First-principles data

According to DFT (r2SCAN), Al3 F12 Na1 Rb2 (space group R3̄m, rhombohedral) has a hole effective mass m_h* in the (001) plane of 15 mₑ and a m*_h,∥c of 6.8 mₑ.

At the r2SCAN+rVV10 level, Al2Si2O5(OH)4 (space group Cc) shows a m_h* (2° from a) of 9.0 mₑ and a hole mass along the b-axis of 21 mₑ.

At the DFT (r2SCAN) level, Cu2Mg3(PO4)3 (space group C2/c) shows a m*_h,∥c of 1.1 mₑ.

According to r2SCAN+rVV10, Ag1 As2 Cs4 Cu1 (space group C2/m, monoclinic) has a hole mass along the b-axis of 0.97 mₑ, a hole effective mass m_h* normal to the (001) plane of 1.9 mₑ and a hole effective mass along [100] of 4.0 mₑ.

According to DFT (r2SCAN), Cs1 F6 Rb1 Ti1 (space group P312, trigonal) has a m*_h,∥c of 49 mₑ.

At the r2SCAN+rVV10 level, RbLuZnTe2S (space group Cmcm) shows a hole effective mass along [100] of 0.16 mₑ, a hole mass along the b-axis of 1.4 mₑ and a m*_h,∥c of 19 mₑ.

According to DFT (r2SCAN), Mn1 N3 Na1 Pa1 (space group C2/m, monoclinic) has a hole mass along the b-axis of 1.1 mₑ, an effective mass of holes at 3° to the bc-plane normal of 3.3 mₑ and a hole eff. mass (3° from c) of 12 mₑ.

According to r2SCAN+rVV10, C14H14N2 (space group P-1) has a m_h* (3° from a) of 5.6 mₑ and an effective mass of holes at 3° to the ab-plane normal of 10 mₑ.

At the r2SCAN+rVV10 level, Bi1 Cu1 Pd1 Te3 (space group P2₁2₁2₁, orthorhombic) shows a hole effective mass along [100] of 0.50 mₑ, a m*_h,∥c of 0.74 mₑ and a hole mass along the b-axis of 1.9 mₑ.

According to r2SCAN+rVV10, Br4 Ra1 Rb2 (space group I4̄2d, tetragonal) has a hole effective mass m_h* in the (001) plane of 4.1 mₑ and a m*_h,∥c of 5.6 mₑ.

At the DFT (r2SCAN) level, α-dialuminum trisulfide (space group P6₁, hexagonal) shows a hole effective mass m_h* in the (001) plane of 2.5 mₑ and a m*_h,∥c of 1.2 mₑ.

According to DFT (r2SCAN), O8 Pu2 Sr1 (space group C2/m, monoclinic) has a hole mass along the b-axis of 4.3 mₑ, a hole eff. mass (18° from c) of 17 mₑ and an effective mass of holes at 18° to the bc-plane normal of 34 mₑ.

At the DFT (r2SCAN) level, distrontium divanadate (Sr₂V₂O₇) (space group P1̄, triclinic) shows a hole effective mass at 38° from the b axis of 2.5 mₑ, a m_h* (28° from a) of 6.0 mₑ and an effective mass of holes at 40° to the bc-plane normal of 15 mₑ.

According to DFT (r2SCAN), Ca4 P8 Sr1 (space group C2/m, monoclinic) has a m_h* (3° from a) of 0.53 mₑ, a hole mass along the b-axis of 0.62 mₑ and an effective mass of holes at 3° to the ab-plane normal of 2.6 mₑ.

According to r2SCAN+rVV10, In7 Te10 (space group R32, rhombohedral) has a hole effective mass m_h* in the (001) plane of 2.7 mₑ and a m*_h,∥c of 2.8 mₑ.

At the r2SCAN+rVV10 level, In2 Se2 Te2 Zn1 (space group C2, monoclinic) shows a m_h* (2° from a) of 0.14 mₑ, a hole mass along the b-axis of 0.83 mₑ and an effective mass of holes at 2° to the ab-plane normal of 6.2 mₑ.

At the DFT (r2SCAN) level, Na2 O6 Pt2 Zn1 (space group C2/m, monoclinic) shows a hole mass along the b-axis of 2.7 mₑ, an effective mass of holes normal to the (100) plane of 5.1 mₑ and a m*_h,∥c of 14 mₑ.

At the r2SCAN+U level, barium manganese carbonate (BaMn(CO₃)₂) (space group R3̄, rhombohedral) shows a hole effective mass m_h* in the (001) plane of 2.0 mₑ and a m*_h,∥c of 9.6 mₑ.

According to DFT (r2SCAN), Na3Er3ZrS8 (space group R-3m) has a hole effective mass m_h* in the (001) plane of 0.62 mₑ and a m*_h,∥c of 5.6 mₑ.

According to DFT (r2SCAN), cadmium phosphite (CdHPO₃) (space group R3̄, rhombohedral) has a hole effective mass m_h* in the (001) plane of 3.2 mₑ and a m*_h,∥c of 3.5 mₑ.

According to r2SCAN+rVV10, Cs2 Pb1 S2 (space group P2₁/c, monoclinic) has a hole eff. mass (6° from c) of 2.7 mₑ, a hole mass along the b-axis of 3.0 mₑ and an effective mass of holes at 6° to the bc-plane normal of 4.5 mₑ.

At the r2SCAN+rVV10 level, SiC₃H₉Cl (space group P2₁/m, monoclinic) shows a hole mass along the b-axis of 2.9 mₑ, an effective mass of holes at 17° to the ab-plane normal of 5.4 mₑ and a m_h* (17° from a) of 8.9 mₑ.

At the DFT (r2SCAN) level, SrHfS3 (space group C2/m) shows an effective mass of holes at 11° to the ab-plane normal of 0.39 mₑ, a hole mass along the b-axis of 1.7 mₑ and a m_h* (11° from a) of 2.8 mₑ.

At the DFT (r2SCAN) level, Ba1 La2 O7 Ru1 (space group P2₁/c, monoclinic) shows a hole effective mass at 2° from [101̄] of 5.9 mₑ, a hole effective mass at 24° from [101] of 27 mₑ and a hole mass along the b-axis of 31 mₑ.

At the r2SCAN+rVV10 level, Na3Sr3GaAs4 (space group P63mc) shows a hole effective mass m_h* in the (001) plane of 1.2 mₑ and a m*_h,∥c of 0.24 mₑ.